{"formula": "Rb3Cr3SeS5", "sg": "Cm", "xc": "DFT-LDA", "remark": "doubtful: it includes the strain energy of another functional's geometry", "energy of mixing ΔE_mix (reference states: RbCrSe₂ and RbCrS₂, both in space group R3m) [meV/atom]": 2.469}